Within DFT (r2SCAN), CrNiO4 (Cmcm) is found to have a largest local moment of 1.57 Bohr magnetons, a magnetisation μ0M of 0.00 T and a min(E_non-FM) − EFM of -15 meV per magnetic atom.
TaO4Cl (P2_1) was studied in r²SCAN+rVV10, where its theoretical density equals 5.42 g/cm3, its formation energy ΔEcp relative to the most competing phases equals 227 meV atom⁻¹ and its cohesive energy equals 5.16 eV per atom.
Within DFT (r2SCAN), RuPdAgBaO5 (Pmmm) is found to have a largest local moment of 1.35 Bohr magnetons, a magnetisation μ0M of 0.00 T, an absolute value of the spin polarization at EF of 0.0 % and a min(E_non-FM) − EFM of -26.8 meV per magnetic atom.
ZrMgI4 (P3m1) was studied in DFT (r2SCAN), where its net magnetic moment μ equals 0.00 Bohr magnetons per atom.
The (100) facet of ordered Ge0.5Si0.5O2 (Cmmm) (9.2 Å film) was studied in HSE06@PBE, where its theoretical band gap equals 4.23 eV.
Within DFT (PBEsol), AlIr2Y2 (Immm) is found to have an enthalpy of formation of -0.89 eV per atom.
RuCaSr2O6 (Fm-3m) was studied in DFT (PBE), where its volume equals 14.1 A^3/atom.
Within DFT (r2SCAN), Pb2Mg2Ba (I4/mmm) is found to have a theoretical band gap of 0.00 eV.